Compound & Symmetry & Method & Remark & Result \\
\hline
Ga$_8$CuLu$_2$ & #123 & PET-OMat-S (machine-learned potential) & - & volume of the unit cell (Z = 1) 201.5 Å³; volume per atom 18.32 Å³ \\
KAuTe & P63/mmc & r²SCAN+rVV10 & - & volume of the unit cell (Z = 2) 182.2 Å³ \\
CaNiP2O7 & P-1, No. 2 & r²SCAN+U & - & volume of the unit cell 248.8 Å³; number of atoms in the cell 22; volume per atom 11.31 Å³ \\
Pd$_{21}$Rh$_3$Y$_8$ & #225 & r2SCAN meta-GGA & - & volume of the unit cell 4372 Å³; number of formula units Z 8 \\
NaCl-type YTe & - & PET-OMAD-S (machine-learned potential) & - & volume of the unit cell (8 atoms) 223.6 Å³ \\
AgCuO2 & C2/m & GGA-PBEsol & - & volume of the unit cell (Z = 2) 94.96 Å³; volume per atom 11.87 Å³ \\
InGeGaTe$_3$ & #42 & PET-MAD-S 1.6 (machine-learned potential) & - & volume of the unit cell (Z = 4) 668.6 Å³; volume per atom 27.86 Å³ \\
VNa$_3$O$_3$S & #161 & r2SCAN meta-GGA & - & volume of the unit cell (hexagonal axes, 48 atoms) 763.2 Å³ \\
Fe2PdP & Cmcm & r2SCAN meta-GGA & - & volume of the unit cell (16 atoms) 203.2 Å³; volume per atom 12.70 Å³ \\
LiBTe$_2$ & #122 & r2SCAN meta-GGA & - & volume of the unit cell (Z = 4) 376.5 Å³ \\
ZnLi$_2$GeS$_4$ & #82 & r2SCAN meta-GGA & - & volume of the unit cell (16 atoms) 319.5 Å³ \\
LaLuO3 & P3m1 & revTPSS & - & volume of the unit cell (Z = 1) 71.95 Å³ \\
NaCl-type MgTe & - & HSE06 hybrid DFT & - & volume of the unit cell (Z = 4) 208.5 Å³ \\
Cu$_4$AgPt$_2$Ru & #166 & r2SCAN meta-GGA & - & volume of the unit cell (hexagonal axes) 324.0 Å³; number of atoms in the cell 24; volume per atom 13.50 Å³ \\
MnMoWB$_2$ & #65 & PET-OMat-S (machine-learned potential) & - & volume of the unit cell 211.6 Å³; number of formula units Z 4; volume per atom 10.58 Å³ \\
Ni$_2$Zr$_2$GeSb & #122 & MACE-MPA-0 (machine-learned potential) & - & volume of the unit cell 433.5 Å³; number of atoms in the cell 24 \\
InNb$_4$C$_2$As & #187 & r2SCAN meta-GGA & - & volume of the unit cell (Z = 1) 121.1 Å³ \\
GaFe$_2$W$_2$Sb & #122 & r²SCAN+rVV10 & - & volume of the unit cell 372.2 Å³; number of formula units Z 4; volume per atom 15.51 Å³ \\
CoZnAg$_2$S$_3$ & #194 & r²SCAN+rVV10 & - & volume of the unit cell 237.4 Å³; number of atoms in the cell 14; volume per atom 16.96 Å³ \\
PdNiGeSi & Pm & GGA-PBE & - & volume of the unit cell 115.2 Å³; number of atoms in the cell 8 \\
Co$_3$Ni$_2$Ag & #123 & GGA-PBEsol & - & volume of the unit cell 69.16 Å³; number of formula units Z 1 \\
ordered W$_{0.5}$Mo$_{0.5}$S$_{0.25}$Se$_{1.75}$ & #156 & GFN1-xTB (tight binding) & doubtful: it relaxed to a cell whose proportions differ from the given one's by over 8% & volume of the unit cell 228.2 Å³; number of atoms in the cell 12; volume per atom 19.02 Å³ \\
MoZn3 & Pm-3m & GGA-PBEsol & - & volume of the unit cell (4 atoms) 55.04 Å³; volume per atom 13.76 Å³ \\
Zn$_{11}$PtMg & #12 & r2SCAN meta-GGA & - & volume of the unit cell 391.8 Å³; number of formula units Z 2 \\